La3Y2NpN6 (C2/m), 237Np Mössbauer spectrum; r2SCAN meta-GGA; isomer shift against NpAl2 (Np) -11 mm/s
FNpS<sub>2</sub>Tl (P2<sub>1</sub>/m), 237Np nuclear gamma resonance (NGR) spectrum; r2SCAN+rVV10; isomer shift against NpAl2 (Np) -5 mm/s
Np2SnF11 (Ibam), 237Np Mössbauer spectrum; r2SCAN meta-GGA; isomer shift against NpAl2 (Np) 16 mm/s
AgPb2NpS5 (Cmc2_1), 237Np Mössbauer effect; r2SCAN+rVV10; isomer shift against NpAl2 (Np) -16 mm/s
Pb2MgNpO8 (Cmmm), 237Np Mössbauer spectrum; r2SCAN meta-GGA; isomer shift against NpAl2 (Np) -61 mm/s
Cs<sub>2</sub>NpRh<sub>2</sub>S<sub>6</sub> (C2/m), 237Np nuclear gamma resonance (NGR) spectrum; r2SCAN+rVV10; isomer shift against NpAl2 (Np) -6 mm/s
Ac<sub>3</sub>Na<sub>4</sub>NpS<sub>8</sub> (R-3m), 237Np nuclear gamma resonance (NGR) spectrum; r2SCAN+rVV10; isomer shift against NpAl2 (Np) 24 mm/s